First-principles data

Calculations on hexagonal trisodium arsenide (space group P6<sub>3</sub>/mmc) with DFT (r2SCAN) yield an energy of formation of -0.55 eV/atom. Experiment gives it a formation enthalpy of -217.7 kJ/mol.

With hybrid DFT (HSE06), we obtain for rhombohedral Co<sub>2</sub>Ti<sub>3</sub>P<sub>6</sub>TeO<sub>24</sub> (space group R3) a sizes of the largest moments within atomic spheres (Co) of 2.65 μB and a sizes of the largest moments within atomic spheres (Ti) of 0.64 μB.

With DFT (r2SCAN), we obtain for rhombohedral CsPt(PO<sub>4</sub>)<sub>2</sub> (space group R-3) a net moment of 0.08 μB/atom.

With r2SCAN+rVV10, we obtain for a Ti(0001)/rhombohedral GeTe(11-20) junction a shortest distance across of 2.43 Å and an interface dipole of 0.541 eV.

Calculations on tetragonal LaAu<sub>2</sub>Zn<sub>2</sub>B (space group P4/mmm) with hybrid DFT (HSE06) yield an energy of formation of -0.22 eV/atom.

With DFT (r2SCAN), we obtain for orthorhombic Sr<sub>4</sub>In<sub>2</sub>Au<sub>6</sub>Sn<sub>3</sub>Ge<sub>5</sub> (space group Fmm2) a volume of 23.5 Å³/atom.

With r2SCAN with HSE06 band edges, we obtain for the H interstitial (H<sub>i</sub>) in cubic Na<sub>8</sub>GeAs<sub>4</sub> (space group Fd-3m) (in the growth regime where the defect forms most readily) (remark: further charges may be stable) a formation energy with Fermi level in mid gap of 0.86 eV.

With hybrid DFT (HSE06), we obtain for tetragonal AgCuMnSiTe<sub>4</sub> (space group I-4) a volume of 29.3 Å³/atom.

With DFT (r2SCAN), we obtain for Zr2V3Mn (space group R-3m) a states at the Fermi level of 0.80 per eV per atom.

With DFT (PBEsol), we obtain for monoclinic K<sub>3</sub>Rh<sub>3</sub>TeSe<sub>5</sub> (space group Cm) a bulk modulus of 54 GPa.

Calculations on orthorhombic Hf<sub>2</sub>TiRh<sub>5</sub> (space group Pbam) with DFT (r2SCAN) yield a volume of 15.5 Å³/atom.

Calculations on zinc-blende ZnSe (space group F-43m) (+1.5% uniaxial strain along [110]) with LDA+U yield an energy relative to the unstrained cell of 1.165 meV/atom and a uniaxial stress, positive in tension of 1.248 GPa.

With DFT (r2SCAN), we obtain for Li2SiSe3 (space group Cmc21) a mean electron mass of 0.66 m_e.

With r2SCAN + spin-orbit coupling, we obtain for valence-band holes in tetragonal ordered Sn<sub>0.5</sub>Ge<sub>0.5</sub>O<sub>2</sub> (space group I4<sub>1</sub>md) a Seebeck coefficient at 900 K (doping 1e+18 per cm³) of 698 μV/K, a Seebeck coefficient at 900 K (doping 1e+19 per cm³) of 500 μV/K, a Seebeck coefficient at 900 K (doping 1e+20 per cm³) of 305 μV/K and a Seebeck coefficient at 900 K (doping 1e+21 per cm³) of 136 μV/K.

Calculations on monoclinic Fe<sub>3</sub>Ni<sub>2</sub>Ir<sub>4</sub> (space group C2/m) with DFT (r2SCAN) yield a states at the Fermi level of 0.84 per eV per atom.

Calculations on tetragonal Cs<sub>2</sub>CaMgSb<sub>2</sub> (space group P-4m2) with r2SCAN+rVV10 yield a field gradient Vzz (Cs) of -1.22 ×10²¹ V/m², a field gradient's asymmetry (Cs) of 0.53, a quadrupole coupling size (Cs) of 0.101 MHz, a highest NQR line (Cs) of 0.021 MHz, a field gradient Vzz (Ca) of 0.96 ×10²¹ V/m² and a field gradient's asymmetry (Ca) of 0.00.